{"formula": "Mg14ZrCu", "sg": "Amm2", "xc": "DFT-r2SCAN", "bandwidth of hyperbolic dispersion [eV]": 0.00, "mean imaginary part of the interband dielectric function from 800 to 2500 nm": 76}
{"formula": "LiY3Tl4", "sg": "R-3m", "xc": "DFT-r2SCAN", "reflectance at a wavelength of 450 nm [%]": 60, "reflectance at a wavelength of 550 nm [%]": 61, "reflectance at a wavelength of 633 nm [%]": 62, "reflectance at a wavelength of 650 nm [%]": 62}